Simulation summary

## RbBeScTe3 (#63)
r²SCAN+rVV10 results
mean atoms-in-molecules (AIM) charge on Rb: 0.80 e
mean atoms-in-molecules (AIM) charge on Be: 1.53 e
mean atoms-in-molecules (AIM) charge on Sc: 1.71 e
mean atoms-in-molecules (AIM) charge on Te: -1.35 e

## YNi5Sb3 (#63)
r²SCAN results
mean atoms-in-molecules (AIM) charge on Y: 1.69 e
mean atoms-in-molecules (AIM) charge on Ni: -0.22 e
mean atoms-in-molecules (AIM) charge on Sb: -0.19 e

## LiIn2NpCl6 (C2/m)
r²SCAN+U results
mean atoms-in-molecules (AIM) charge on Li: 0.92 e
mean atoms-in-molecules (AIM) charge on In: 0.82 e
mean atoms-in-molecules (AIM) charge on Np: 2.10 e
mean atoms-in-molecules (AIM) charge on Cl: -0.78 e

## BaNd2ZnS5 (I4/mcm)
r²SCAN results
mean atoms-in-molecules (AIM) charge on Ba: 1.54 e
mean atoms-in-molecules (AIM) charge on Nd: 1.95 e
mean atoms-in-molecules (AIM) charge on Zn: 0.94 e
mean atoms-in-molecules (AIM) charge on S: -1.28 e

## AgCuGeF6 (#163)
r²SCAN results
mean atoms-in-molecules (AIM) charge on Ag: 0.85 e
mean atoms-in-molecules (AIM) charge on Cu: 0.85 e
mean atoms-in-molecules (AIM) charge on Ge: 2.78 e
mean atoms-in-molecules (AIM) charge on F: -0.75 e

## NiPtCuSn (#216)
r²SCAN results
mean atoms-in-molecules (AIM) charge on Ni: -0.04 e
mean atoms-in-molecules (AIM) charge on Pt: -0.99 e
mean atoms-in-molecules (AIM) charge on Cu: 0.23 e
mean atoms-in-molecules (AIM) charge on Sn: 0.81 e

## Pd4Au2Bi3 (C2/m)
r²SCAN results
mean atoms-in-molecules (AIM) charge on Pd: -0.25 e
mean atoms-in-molecules (AIM) charge on Au: -0.37 e
mean atoms-in-molecules (AIM) charge on Bi: 0.58 e

## ThCr2Si2-type TlCo2Se2 (I4/mmm)
r²SCAN results
mean atoms-in-molecules (AIM) charge on Tl: 0.58 e
mean atoms-in-molecules (AIM) charge on Co: 0.52 e
mean atoms-in-molecules (AIM) charge on Se: -0.81 e

## In3Ga2Sn2 (#12)
r²SCAN results
mean atoms-in-molecules (AIM) charge on In: 0.14 e
mean atoms-in-molecules (AIM) charge on Ga: -0.11 e
mean atoms-in-molecules (AIM) charge on Sn: -0.10 e

## Sr2Ni8P (#38)
r²SCAN results
mean atoms-in-molecules (AIM) charge on Sr: 1.30 e
mean atoms-in-molecules (AIM) charge on Ni: -0.23 e
mean atoms-in-molecules (AIM) charge on P: -0.74 e

## V5Mo4Ru (#123)
r²SCAN results
mean atoms-in-molecules (AIM) charge on V: 0.74 e
mean atoms-in-molecules (AIM) charge on Mo: -0.62 e
mean atoms-in-molecules (AIM) charge on Ru: -1.20 e

## Zr2Nb4Au3C3 (#15)
r²SCAN results
mean atoms-in-molecules (AIM) charge on Zr: 1.80 e
mean atoms-in-molecules (AIM) charge on Nb: 1.45 e
mean atoms-in-molecules (AIM) charge on Au: -1.17 e
mean atoms-in-molecules (AIM) charge on C: -1.97 e

## Ba2ScAsO6 (#225)
r²SCAN results
mean atoms-in-molecules (AIM) charge on Ba: 1.57 e
mean atoms-in-molecules (AIM) charge on Sc: 2.09 e
mean atoms-in-molecules (AIM) charge on As: 2.80 e
mean atoms-in-molecules (AIM) charge on O: -1.34 e

## MoPd3Cu2 (P4/mmm)
r²SCAN results
mean atoms-in-molecules (AIM) charge on Mo: 0.73 e
mean atoms-in-molecules (AIM) charge on Pd: -0.38 e
mean atoms-in-molecules (AIM) charge on Cu: 0.21 e

## Hf2PdCu (#123)
r²SCAN results
mean atoms-in-molecules (AIM) charge on Hf: 1.43 e
mean atoms-in-molecules (AIM) charge on Pd: -1.59 e
mean atoms-in-molecules (AIM) charge on Cu: -1.27 e

## MgAu2In (#225)
r²SCAN results
mean atoms-in-molecules (AIM) charge on Mg: 1.64 e
mean atoms-in-molecules (AIM) charge on Au: -1.14 e
mean atoms-in-molecules (AIM) charge on In: 0.64 e